First-principles data

When HgZn2S2Se (P3m1) is calculated with r²SCAN, the unit cell volume (Z = 1) is 136.0 Å³ and the volume per atom is 22.66 Å³.